orthorhombic Ag₂PdMg₅ (Pbam); r2SCAN; principal EFG component Vzz at the Pd site -0.86 ×10²¹ V/m²; asymmetry parameter of the electric field gradient at Pd 0.87; magnitude of CQ(Pd) 13.7 MHz; highest pure quadrupole resonance frequency of palladium 3.69 MHz; principal EFG component Vzz at the Ag site 2.55 ×10²¹ V/m²; asymmetry parameter of the electric field gradient at Ag 0.38
orthorhombic GaCdRbF₆ (Imma); r2SCAN; principal EFG component Vzz at the Rb site -1.37 ×10²¹ V/m²; asymmetry parameter of the electric field gradient at Rb 0.18; magnitude of CQ(Rb) 4.41 MHz; highest pure quadrupole resonance frequency of rubidium 2.22 MHz; principal EFG component Vzz at the Cd site 11.9 ×10²¹ V/m²; asymmetry parameter of the electric field gradient at Cd 0.84
orthorhombic Zn₃CuHf₂ (Pmm2); r2SCAN; principal EFG component Vzz at the Cu site 5.63 ×10²¹ V/m²; asymmetry parameter of the electric field gradient at Cu 0.04; magnitude of CQ(Cu) 30.0 MHz; highest pure quadrupole resonance frequency of copper 15.0 MHz
orthorhombic Ni₃Ca₂Si₅ (Ibam); r2SCAN; principal EFG component Vzz at the Ca site 1.26 ×10²¹ V/m²; asymmetry parameter of the electric field gradient at Ca 0.33; magnitude of CQ(Ca) 1.24 MHz; highest pure quadrupole resonance frequency of calcium 0.263 MHz
tetragonal ordered Cd₀.₅Zn₀.₅Se₂C₂N₂ (I4̄); r2SCAN; principal EFG component Vzz at the Cd site 1.63 ×10²¹ V/m²; asymmetry parameter of the electric field gradient at Cd 0.00; principal EFG component Vzz at the Zn site 0.19 ×10²¹ V/m²; asymmetry parameter of the electric field gradient at Zn 0.00; magnitude of CQ(Zn) 0.560 MHz; highest pure quadrupole resonance frequency of zinc 0.168 MHz
hexagonal NiY₂Si₃ (P6/mmm); r2SCAN; principal EFG component Vzz at the Ni site 0.32 ×10²¹ V/m²; asymmetry parameter of the electric field gradient at Ni 0.00; magnitude of CQ(Ni) 1.24 MHz; highest pure quadrupole resonance frequency of nickel 0.622 MHz; principal EFG component Vzz at the Si site 1.88 ×10²¹ V/m²; asymmetry parameter of the electric field gradient at Si 0.86
TaNb2Se6 (C2/m); r2SCAN+rVV10; principal EFG component Vzz at the Ta site -16.8 ×10²¹ V/m²; asymmetry parameter of the electric field gradient at Ta 0.21; magnitude of CQ(Ta) 1291 MHz; highest pure quadrupole resonance frequency of tantalum 275 MHz; principal EFG component Vzz at the Nb site -6.96 ×10²¹ V/m²; asymmetry parameter of the electric field gradient at Nb 0.30
trigonal Mo₂FeCsO₈ (P3̄); r2SCAN+U; principal EFG component Vzz at the Mo site 2.90 ×10²¹ V/m²; asymmetry parameter of the electric field gradient at Mo 0.01; magnitude of CQ(Mo) 1.54 MHz; highest pure quadrupole resonance frequency of molybdenum 0.463 MHz
K3Ag(SO4)2 (P-3m1); r2SCAN; principal EFG component Vzz at the Ag site -1.39 ×10²¹ V/m²; asymmetry parameter of the electric field gradient at Ag 0.00; principal EFG component Vzz at the S site -1.66 ×10²¹ V/m²; asymmetry parameter of the electric field gradient at S 0.00; magnitude of CQ(S) 2.79 MHz; highest pure quadrupole resonance frequency of sulfur 1.39 MHz
monoclinic IrGaO₄ (P2₁/c); r2SCAN; principal EFG component Vzz at the Ga site 6.56 ×10²¹ V/m²; asymmetry parameter of the electric field gradient at Ga 0.57; magnitude of CQ(Ga) 27.1 MHz; highest pure quadrupole resonance frequency of gallium 14.3 MHz
tetragonal NpCs₄O₅ (I4); r2SCAN+U; principal EFG component Vzz at the Cs site 12.4 ×10²¹ V/m²; asymmetry parameter of the electric field gradient at Cs 0.93; magnitude of CQ(Cs) 1.02 MHz; highest pure quadrupole resonance frequency of cesium 0.199 MHz
orthorhombic Co₂Si (Pbcm); r2SCAN; principal EFG component Vzz at the Si site -3.40 ×10²¹ V/m²; asymmetry parameter of the electric field gradient at Si 0.17
mullite-type Fe₄Bi₂O₉; r2SCAN+U; principal EFG component Vzz at the Bi site -55.1 ×10²¹ V/m²; asymmetry parameter of the electric field gradient at Bi 0.04; magnitude of CQ(Bi) 562 MHz; highest pure quadrupole resonance frequency of bismuth 93.7 MHz
monoclinic ScCuAgF₆ (C2/c); r2SCAN+U; principal EFG component Vzz at the Ag site -4.71 ×10²¹ V/m²; asymmetry parameter of the electric field gradient at Ag 0.06; principal EFG component Vzz at the Cu site -25.1 ×10²¹ V/m²; asymmetry parameter of the electric field gradient at Cu 0.05; magnitude of CQ(Cu) 134 MHz; highest pure quadrupole resonance frequency of copper 66.8 MHz
monoclinic Cr₂Sc₄Si₃C₃ (C2/c); r2SCAN; principal EFG component Vzz at the Cr site -1.51 ×10²¹ V/m²; asymmetry parameter of the electric field gradient at Cr 0.93; magnitude of CQ(Cr) 5.48 MHz; highest pure quadrupole resonance frequency of chromium 3.11 MHz
tetragonal In₈ZnLa₂ (P4/mmm); r2SCAN; principal EFG component Vzz at the Zn site -0.54 ×10²¹ V/m²; asymmetry parameter of the electric field gradient at Zn 0.00; magnitude of CQ(Zn) 1.59 MHz; highest pure quadrupole resonance frequency of zinc 0.476 MHz